First-principles data

Task: estimate the r²SCAN result for hexagonal Ca3Au2In3 (P-62m, hexagonal).
Answer: volume-normalized absorption cross section of a small nanosphere in water (400–700 nm) 28 μm²/μm³ and volume-normalized absorption cross section of a small nanosphere in water (700–1350 nm) 4.2 μm²/μm³

Task: estimate the r²SCAN result for orthorhombic CaRhGa4 (Cmcm, orthorhombic).
Answer: volume-normalized absorption cross section of a small nanosphere in water (400–700 nm) 16 μm²/μm³ and volume-normalized absorption cross section of a small nanosphere in water (700–1350 nm) 3.9 μm²/μm³

Q: What does r²SCAN give for rhombohedral Y4IrPd2 (R-3m, rhombohedral)?
A: The volume-normalized absorption cross section of a small nanosphere in water (400–700 nm) is 24 μm²/μm³ and the volume-normalized absorption cross section of a small nanosphere in water (700–1350 nm) is 6.9 μm²/μm³.

Q: What does r²SCAN give for SrMg3Ag9 (C2/m)?
A: The volume-normalized absorption cross section of a small nanosphere in water (400–700 nm) is 19 μm²/μm³ and the volume-normalized absorption cross section of a small nanosphere in water (700–1350 nm) is 2.0 μm²/μm³.

Q: What does r²SCAN give for orthorhombic ScAuAl2 (Cmcm, orthorhombic)?
A: The volume-normalized absorption cross section of a small nanosphere in water (400–700 nm) is 13 μm²/μm³ and the volume-normalized absorption cross section of a small nanosphere in water (700–1350 nm) is 4.0 μm²/μm³.

Task: estimate the r²SCAN result for Sr2Rh3Ge5 (Ibam).
Answer: volume-normalized absorption cross section of a small nanosphere in water (400–700 nm) 20 μm²/μm³ and volume-normalized absorption cross section of a small nanosphere in water (700–1350 nm) 6.6 μm²/μm³

Task: estimate the r²SCAN result for rhombohedral YMg2Rh4Sn (R-3m, rhombohedral).
Answer: volume-normalized absorption cross section of a small nanosphere in water (400–700 nm) 20 μm²/μm³ and volume-normalized absorption cross section of a small nanosphere in water (700–1350 nm) 5.4 μm²/μm³

Task: estimate the r²SCAN result for tetragonal Fe2CoCuN (P4/mmm, tetragonal).
Answer: volume-normalized absorption cross section of a small nanosphere in water (400–700 nm) 15 μm²/μm³ and volume-normalized absorption cross section of a small nanosphere in water (700–1350 nm) 6.8 μm²/μm³

Task: estimate the r²SCAN result for tetragonal ScZn11 (I41/amd, tetragonal).
Answer: volume-normalized absorption cross section of a small nanosphere in water (400–700 nm) 7.3 μm²/μm³ and volume-normalized absorption cross section of a small nanosphere in water (700–1350 nm) 3.2 μm²/μm³

Q: What does r²SCAN give for cubic YScAgIn (F-43m, cubic)?
A: The volume-normalized absorption cross section of a small nanosphere in water (400–700 nm) is 18 μm²/μm³ and the volume-normalized absorption cross section of a small nanosphere in water (700–1350 nm) is 6.7 μm²/μm³.

Task: estimate the r²SCAN result for hcp lithium metal (P63/mmc, hexagonal).
Answer: volume-normalized absorption cross section of a small nanosphere in water (400–700 nm) 70 μm²/μm³ and volume-normalized absorption cross section of a small nanosphere in water (700–1350 nm) 2.0 μm²/μm³

Q: What does r²SCAN give for monoclinic PdAu4In (C2/m, monoclinic)?
A: The volume-normalized absorption cross section of a small nanosphere in water (400–700 nm) is 22 μm²/μm³ and the volume-normalized absorption cross section of a small nanosphere in water (700–1350 nm) is 3.8 μm²/μm³.

Task: estimate the r²SCAN result for trigonal AgAl2 (P-3m1, trigonal).
Answer: volume-normalized absorption cross section of a small nanosphere in water (400–700 nm) 7.1 μm²/μm³ and volume-normalized absorption cross section of a small nanosphere in water (700–1350 nm) 1.9 μm²/μm³

Task: estimate the r²SCAN result for monoclinic Ca2NiC2 (C2/c, monoclinic).
Answer: volume-normalized absorption cross section of a small nanosphere in water (400–700 nm) 19 μm²/μm³ and volume-normalized absorption cross section of a small nanosphere in water (700–1350 nm) 12 μm²/μm³

Q: What does r²SCAN give for monoclinic Y3Pd7Ge4 (C2/m, monoclinic)?
A: The volume-normalized absorption cross section of a small nanosphere in water (400–700 nm) is 18 μm²/μm³ and the volume-normalized absorption cross section of a small nanosphere in water (700–1350 nm) is 6.2 μm²/μm³.

Q: What does r²SCAN give for orthorhombic ScMo3 (Immm, orthorhombic)?
A: The volume-normalized absorption cross section of a small nanosphere in water (400–700 nm) is 11 μm²/μm³ and the volume-normalized absorption cross section of a small nanosphere in water (700–1350 nm) is 3.4 μm²/μm³.

Task: estimate the r²SCAN result for monoclinic NiAuZn3 (P21/m, monoclinic).
Answer: volume-normalized absorption cross section of a small nanosphere in water (400–700 nm) 14 μm²/μm³ and volume-normalized absorption cross section of a small nanosphere in water (700–1350 nm) 4.2 μm²/μm³

Q: What does r²SCAN+rVV10 give for orthorhombic ZnGaSnSb3 (Imm2, orthorhombic)?
A: The volume-normalized absorption cross section of a small nanosphere in water (400–700 nm) is 7.3 μm²/μm³ and the volume-normalized absorption cross section of a small nanosphere in water (700–1350 nm) is 2.5 μm²/μm³.

Q: What does r²SCAN give for monoclinic La2NiPdCu (P21/m, monoclinic)?
A: The volume-normalized absorption cross section of a small nanosphere in water (400–700 nm) is 17 μm²/μm³ and the volume-normalized absorption cross section of a small nanosphere in water (700–1350 nm) is 6.0 μm²/μm³.

Task: estimate the r²SCAN result for tetragonal YNi2Sn2 (P4/nmm, tetragonal).
Answer: volume-normalized absorption cross section of a small nanosphere in water (400–700 nm) 19 μm²/μm³ and volume-normalized absorption cross section of a small nanosphere in water (700–1350 nm) 7.9 μm²/μm³

Task: estimate the r²SCAN result for monoclinic BaIr2P2 (C2/c, monoclinic).
Answer: volume-normalized absorption cross section of a small nanosphere in water (400–700 nm) 16 μm²/μm³ and volume-normalized absorption cross section of a small nanosphere in water (700–1350 nm) 5.1 μm²/μm³

Q: What does r²SCAN give for orthorhombic YAgAl2 (Cmcm, orthorhombic)?
A: The volume-normalized absorption cross section of a small nanosphere in water (400–700 nm) is 13 μm²/μm³ and the volume-normalized absorption cross section of a small nanosphere in water (700–1350 nm) is 4.7 μm²/μm³.

Task: estimate the r²SCAN+rVV10 result for monoclinic Ba4GeSI2 (P2/m, monoclinic).
Answer: volume-normalized absorption cross section of a small nanosphere in water (400–700 nm) 11 μm²/μm³ and volume-normalized absorption cross section of a small nanosphere in water (700–1350 nm) 5.1 μm²/μm³

Task: estimate the r²SCAN result for La2Pd3Ge4Si (P-4m2).
Answer: volume-normalized absorption cross section of a small nanosphere in water (400–700 nm) 17 μm²/μm³ and volume-normalized absorption cross section of a small nanosphere in water (700–1350 nm) 5.4 μm²/μm³